Calculated properties

formula  space group  case  functional  remark  result
cubic PdMgTe  F-43m  -  DFT-r2SCAN  -  shear elastic modulus 24 GPa; Young modulus 66 GPa
YHf2N3  P-3m1  dilute Ti solute  DFT-r2SCAN  -  enthalpy of solution of Ti substituting for Hf -1.29 eV; E_sol(Ti_Hf) at the solubility limit 0.37 eV; change in supercell volume on replacing one hafnium atom with titanium -3.4 Å^3
InSe(0001) (P-6m2)/AgCuS(100) interface  -  -  r2SCAN+rVV10 with HSE06 band edges  -  valence band discontinuity ΔE_v (positive if higher in InSe) -0.44 eV; conduction band discontinuity ΔE_c (positive if higher in InSe) -0.47 eV
Au(100) on top of BaWO4(001)  -  -  r2SCAN+rVV10  -  shortest nearest-neighbour distance across the interface 2.58 Å; interface dipole potential 0.848 eV
triclinic C14H38N4NiO10  P-1  -  r2SCAN+rVV10  -  band-gap shift per unit pressure -203 meV/GPa; calculated V(dE_g/dV) 3.54 eV; calculated rate of change of the minimum vertical gap with the natural logarithm of volume 3.52 eV; modulus of hydrostatic compression 17.4 GPa
monoclinic In2Ni4Ti3ZrSb2  C2  -  DFT-r2SCAN  -  formation energy -0.58 eV per atom
triclinic C11H6ClMnO4S  P-1  -  r2SCAN+rVV10  -  K/G 1.95; v_l 3.24 km/s; transverse acoustic velocity 1.79 km/s; average acoustic velocity 1.99 km/s; Debye temperature 257 K; minimum lattice thermal conductivity κ_min 0.71 W m-1 K-1
rhombohedral Pu3CrK4S8  R-3m  -  r2SCAN+rVV10  -  energy above the convex hull 45 meV per atom; E_coh 4.45 eV per atom; theoretical density 4.93 g/cm³; formation energy with SOC -1.731 eV per atom
trigonal Si3N4(10-10)/perovskite CaSnO3(001) interface  -  -  r2SCAN+rVV10 with HSE06 band edges  -  valence band discontinuity ΔE_v (positive if higher in Si3N4) 2.47 eV; conduction band discontinuity ΔE_c (positive if higher in Si3N4) 4.40 eV
SrF4  C2/m  -  DFT-r2SCAN  -  elastic modulus c11 162 GPa; elastic modulus c12 41.9 GPa; elastic modulus c13 37.0 GPa; elastic modulus c22 106 GPa; elastic modulus c23 25.7 GPa; elastic modulus c33 25.0 GPa
cubic NpSrF6  Fm-3m  -  r2SCAN+U  -  Np 6d orbital occupancy per atom 1.1; centroid of the occupied Np 6d PDOS (E_VBM = 0) -4.18 eV; Np 5f orbital occupancy per atom 3.6; centroid of the occupied Np 5f PDOS (E_VBM = 0) -0.77 eV; F 2p orbital occupancy per atom 5.5; centroid of the occupied F 2p PDOS (E_VBM = 0) -3.52 eV
monoclinic Sc3Se2S2  C2/m  -  DFT-r2SCAN  -  Eliashberg coupling constant λ 0.24; share of the total EPC constant due to the three lowest-frequency phonon branches 12 %; critical temperature for superconductivity 0.00 K; T_c (anisotropic) 0.00 K; electronic heat capacity coefficient renormalised by electron-phonon coupling 5.8 mJ/(K² mol of formula units); D(E_F) including both spins 0.28 per eV per atom
orthorhombic FeLiSe4O10  Pnc2  -  r2SCAN+U  -  energy above the convex hull 3 meV per atom; theoretical density 4.24 g/cm³
monoclinic PtSeSO8  Cm  -  optB88-vdW  doubtful  hole effective mass (harmonic mean over directions) 4.075 m0
MnSeS  R3m  -  r2SCAN+rVV10  -  pressure coefficient of the highest-frequency mode 4.3 cm-1/GPa; −d ln ω_max/d ln V 0.35; minimum mode Grüneisen parameter for frequencies at or above 50 cm-1 0.28; K_0 30 GPa
tetragonal Ir3Nb2Mg  P4/mmm  -  DFT-r2SCAN  -  colour parameter L* 80; CIELAB a* -2; CIELAB b* -1; CIELAB chroma 3